Calculated properties

When V₃Te₂Se in P6̄m2 is calculated with GGA-PBEsol, the cell volume V (6 atoms) is 111.8 Å³ and the volume per atom is 18.63 Å³.
When Zr₄P₃Te₂ in R3̄m is calculated with GGA-PBEsol, the unit cell volume (hexagonal axes, Z = 3) is 579.4 Å³ and the volume per atom is 21.46 Å³.
When germanium ditelluride in P4₁2₁2 is calculated with r2SCAN-L, the unit cell volume is 417.0 Å³ and the number of formula units Z is 4.
We ran GGA-PBE on Y₂Al₃N₅ in Immm and found that its cell volume V (Z = 2) is 227.7 Å³ and its volume per atom is 11.39 Å³.
We ran r²SCAN on Ni₂Au₃Al₃ in P4mm and found that its unit cell volume is 116.3 Å³ and its number of formula units Z is 1.
When TaAg₃ in Pm3̄m is calculated with GGA-PBE, the unit cell volume (Z = 1) is 72.18 Å³.
When Hf₂MoO₇ in Cc is calculated with r2SCAN+rVV10, the cell volume V (160 atoms) is 1850 Å³.
We ran PET-OMAD-S (machine-learned potential) on HfHgS₂ in R3̄m and found that its unit-cell volume (hexagonal axes) is 283.4 Å³ and its number of formula units Z is 3.
We ran N12 on Ag₂BiAsSe₄ in Imma and found that its unit-cell volume (32 atoms) is 725.9 Å³.
When iron(III) oxide-hydroxide in P2₁2₁2₁ is calculated with r2SCAN+U, the cell volume is 132.2 Å³ and the number of formula units Z is 4.
We ran r²SCAN on Zr3PtB3 in R-3m and found that its volume of the conventional unit cell (hexagonal axes, 42 atoms) is 593.0 Å³.
We ran HSE on BaIn₂PoO₆ in R3 and found that its unit cell volume (hexagonal axes) is 444.6 Å³ and its number of formula units Z is 3.
When Ga₂Se₂Te in I4₁md is calculated with GGA-PBEsol, the cell volume V is 564.3 Å³ and the number of atoms in the cell is 20.
We ran r²SCAN on NaLiTl₂F₈ in P2/m and found that its unit cell volume is 149.8 Å³, its number of formula units Z is 1 and its volume per atom is 12.48 Å³.
When chalcopyrite lithium gallium ditelluride is calculated with HSE, the unit-cell volume (Z = 4) is 477.9 Å³.
We ran rev-vdW-DF2 on ScAlSe₃ in P3m1 and found that its volume of the unit cell is 123.2 Å³ and its number of formula units Z is 1.
When Ag₂CuTeS₄ in I4̄ is calculated with r²SCAN, the unit cell volume is 366.9 Å³ and the number of atoms in the cell is 16.
When LaInSi₂ in P3̄m1 is calculated with r²SCAN, the volume of the unit cell is 190.2 Å³ and the number of atoms in the cell is 8.
We ran GGA-PBEsol on RhPtSi in F-43m and found that its unit cell volume is 175.8 Å³ and its number of formula units Z is 4.
We ran r²SCAN on Co3Pt2Si5 in P4/mmm and found that its conventional cell volume (Z = 1) is 119.4 Å³.
We ran GGA-PBEsol on Al₃B₂P₅ in Imm2 and found that its unit cell volume (Z = 2) is 329.7 Å³.
When Hf₂SSe₂Te in P3m1 is calculated with LDA, the cell volume V is 142.2 Å³ and the number of formula units Z is 1.
When Ni₃AlZn₂Ga in C2/m is calculated with r²SCAN, the unit cell volume (14 atoms) is 182.0 Å³.
We ran r2SCAN+rVV10 on C₄H₁₂I₃O₂S₂Tl in C2/c and found that its conventional cell volume (96 atoms) is 1564 Å³.